Calculated properties

PBEsol run on Ta3TiC4 in Pm-3m finished: formation energy from the elements = -0.79 eV/atom
PBE run on ThCuSn in I41md finished: formation energy from the elements = -0.44 eV/atom
PBEsol run on LaPb3 in Pm-3m finished: formation energy from the elements = -0.50 eV/atom; vs experiment: formation enthalpy -206 kJ/mol, or -0.533 eV/atom (AuCu3 type, 298 K, calorimetry)
r²SCAN+rVV10 run on AgIn4 in P4/mcc finished: formation energy from the elements = 0.00 eV/atom
r²SCAN run on Co3CrO4(OH)4 in P212121 finished: formation energy from the elements = -1.36 eV/atom
r²SCAN+rVV10 run on Na3Sr3GaP4 in P63mc finished: formation energy from the elements = -0.96 eV/atom
r²SCAN run on cadmium orthovanadate in P-1 finished: formation energy from the elements = -2.03 eV/atom
PW91 run on HfNb2CN2 in P-3m1 finished: formation energy from the elements = -1.17 eV/atom
r²SCAN+D4 run on hydrogen iodide in C2/c finished: formation energy from the elements = 0.00 eV/atom
r²SCAN+rVV10 run on zinc hydroxide in P212121 finished: formation energy from the elements = -1.30 eV/atom; vs experiment: formation enthalpy -153.74 kcal/mol (ε, 298.15 K)
r²SCAN run on NaLu2F7 in C2 finished: formation energy from the elements = -4.09 eV/atom
LDA run on AuCu3-type lanthanum tristannide finished: formation energy from the elements = -0.65 eV/atom; vs experiment: formation enthalpy -60.25 kcal/mol (AuCu3 type, 298 K, DTA)
r²SCAN+rVV10 run on Cs2AgF3 in Immm finished: formation energy from the elements = -2.33 eV/atom
r²SCAN+rVV10 run on indium(I) chloride in Cmcm finished: formation energy from the elements = -1.00 eV/atom; vs experiment: InCl (cubic, P213): formation enthalpy -186 kJ/mol
r²SCAN run on NaLiSi3O7 in Cc finished: formation energy from the elements = -2.83 eV/atom
r²SCAN run on BaCaZnP2 in Cmc21 finished: formation energy from the elements = -1.16 eV/atom
BEEF-vdW run on ZrCu4Al8 in I4/mmm finished: formation energy from the elements = -0.25 eV/atom
optB86b-vdW run on AlWCN in P3m1 finished: formation energy from the elements = -0.33 eV/atom
r²SCAN+U run on iron orthogermanate in Fd-3m finished: formation energy from the elements = -1.72 eV/atom
r²SCAN run on Ti2NbRu in P4/nmm finished: formation energy from the elements = -0.39 eV/atom
r²SCAN+U run on La2NiAlO6 in C2/m finished: formation energy from the elements = -3.05 eV/atom
r²SCAN+D4 run on LuO(OH) in Pmn21 finished: formation energy from the elements = -2.85 eV/atom
LDA run on half-Heusler MgNiBi finished: formation energy from the elements = -0.25 eV/atom
PBE run on La2O2(TeO3) in P21 finished: formation energy from the elements = -2.60 eV/atom